{"compound": "Ce6Mg23As", "space_group": "Fm-3m", "method": "DFT-r2SCAN", "average Bader charge of Ce [e]": 1.10, "average Bader charge of Mg [e]": -0.21, "average Bader charge of As [e]": -1.81}
{"compound": "La2Ce3AcN6", "space_group": "C2/m", "method": "DFT-r2SCAN", "average Bader charge of La [e]": 1.69, "average Bader charge of Ce [e]": 1.86, "average Bader charge of Ac [e]": 1.78, "average Bader charge of N [e]": -1.79}
{"compound": "La2Ni4PdSb3", "space_group": "P-4m2", "method": "DFT-r2SCAN", "average Bader charge of La [e]": 1.56, "average Bader charge of Ni [e]": -0.34, "average Bader charge of Pd [e]": -0.59, "average Bader charge of Sb [e]": -0.40}
{"compound": "LaY2Mg6", "space_group": "P6/mmm", "method": "DFT-r2SCAN", "average Bader charge of La [e]": 0.42, "average Bader charge of Y [e]": 0.82}
{"compound": "ScNbMo4", "space_group": "F-43m", "method": "DFT-r2SCAN", "average Bader charge of Sc [e]": 1.56, "average Bader charge of Nb [e]": 0.73, "average Bader charge of Mo [e]": -0.57}
{"compound": "MgCd3O4", "space_group": "P-43m", "method": "DFT-r2SCAN", "average Bader charge of Mg [e]": 1.74, "average Bader charge of Cd [e]": 1.18, "average Bader charge of O [e]": -1.32}
{"compound": "W6Mo3Cr", "space_group": "P21/m", "method": "DFT-r2SCAN", "average Bader charge of W [e]": -0.09, "average Bader charge of Mo [e]": 0.07, "average Bader charge of Cr [e]": 0.33}
{"compound": "Y4Ag2AuAl", "space_group": "R-3m", "method": "DFT-r2SCAN", "average Bader charge of Y [e]": 1.59, "average Bader charge of Ag [e]": -1.44, "average Bader charge of Au [e]": -2.12, "average Bader charge of Al [e]": -1.36}
{"compound": "Li2Mg2NiRhIn2", "space_group": "P-4m2", "method": "DFT-r2SCAN", "average Bader charge of Li [e]": 0.84, "average Bader charge of Mg [e]": 1.50, "average Bader charge of Ni [e]": -1.42, "average Bader charge of Rh [e]": -2.07, "average Bader charge of In [e]": -0.60}
{"compound": "ZrTiRh2", "space_group": "Cmcm", "method": "DFT-r2SCAN", "average Bader charge of Zr [e]": 1.60, "average Bader charge of Ti [e]": 1.50, "average Bader charge of Rh [e]": -1.55}
{"compound": "C13H13AgN4O3S", "space_group": "P-1", "method": "r²SCAN+rVV10", "average Bader charge of Ag [e]": 0.63, "average Bader charge of C [e]": 0.25, "average Bader charge of O [e]": -1.42, "average Bader charge of N [e]": -1.07, "average Bader charge of H [e]": 0.10, "average Bader charge of S [e]": 3.38}
{"compound": "TaV2Pd8", "space_group": "C2/m", "method": "DFT-r2SCAN", "average Bader charge of Ta [e]": 1.63, "average Bader charge of V [e]": 1.17, "average Bader charge of Pd [e]": -0.50}
{"compound": "ScAuAl", "space_group": "Pnma", "method": "DFT-r2SCAN", "average Bader charge of Sc [e]": 1.62, "average Bader charge of Au [e]": -3.11, "average Bader charge of Al [e]": 1.49}
{"compound": "FePtO4", "space_group": "I4_1md", "method": "r²SCAN+U", "average Bader charge of Fe [e]": 1.97, "average Bader charge of Pt [e]": 1.86, "average Bader charge of O [e]": -0.96}
{"compound": "SrIr2GeAs", "space_group": "I4mm", "method": "DFT-r2SCAN", "average Bader charge of Sr [e]": 1.44, "average Bader charge of Ir [e]": -0.65, "average Bader charge of Ge [e]": 0.06, "average Bader charge of As [e]": -0.20}
{"compound": "Gd3Al5O12", "space_group": "Ia-3d", "method": "DFT-r2SCAN", "average Bader charge of Gd [e]": 2.17, "average Bader charge of Al [e]": 2.57, "average Bader charge of O [e]": -1.61}
{"compound": "Ba2CaAu2", "space_group": "P4/mbm", "method": "DFT-r2SCAN", "average Bader charge of Ba [e]": 1.12, "average Bader charge of Ca [e]": 0.83, "average Bader charge of Au [e]": -1.54}
{"compound": "Y4Ru3Pd", "space_group": "P4/mmm", "method": "DFT-r2SCAN", "average Bader charge of Y [e]": 1.54, "average Bader charge of Ru [e]": -1.59, "average Bader charge of Pd [e]": -1.38}
{"compound": "Ni4B2S6O25", "space_group": "P-3", "method": "r²SCAN+U", "average Bader charge of Ni [e]": 1.48, "average Bader charge of B [e]": 2.47, "average Bader charge of S [e]": 4.12, "average Bader charge of O [e]": -1.42}
{"compound": "Sr2AlSnTe5", "space_group": "Cmc2_1", "method": "r²SCAN+rVV10", "average Bader charge of Sr [e]": 1.49, "average Bader charge of Al [e]": 1.97, "average Bader charge of Sn [e]": 0.77, "average Bader charge of Te [e]": -1.14}
{"compound": "Nb3Fe8Ir", "space_group": "P3m1", "method": "DFT-r2SCAN", "average Bader charge of Nb [e]": 1.03, "average Bader charge of Fe [e]": -0.24, "average Bader charge of Ir [e]": -1.21}
{"compound": "Fe2WSi", "space_group": "P4/mmm", "method": "DFT-r2SCAN", "average Bader charge of Fe [e]": -0.13, "average Bader charge of W [e]": 0.31, "average Bader charge of Si [e]": -0.06}
{"compound": "ScRh6In5", "space_group": "Cmmm", "method": "DFT-r2SCAN", "average Bader charge of Sc [e]": 1.61, "average Bader charge of Rh [e]": -0.79, "average Bader charge of In [e]": 0.63}
{"compound": "FrLu3F10", "space_group": "P3m1", "method": "DFT-r2SCAN", "average Bader charge of Fr [e]": 0.96, "average Bader charge of Lu [e]": 2.38, "average Bader charge of F [e]": -0.81}